Simulation summary

DFT-r2SCAN gives TaZnO3F (P-1) a F_vib(50 K) of 63 meV per atom, a F_vib(100 K) of 61 meV per atom, a F_vib(200 K) of 50 meV per atom, a F_vib(298 K) of 31 meV per atom, a F_vib(600 K) of -65 meV per atom and a F_vib(1000 K) of -247 meV per atom.

DFT-r2SCAN gives a single copper impurity atom in Hf4ScN5 (I4/m) (remark: it replaces Hf; with a chemical potential of -2.08 eV for the replaced atom) a ΔH_sol (elemental solute reference) of 1.40 eV.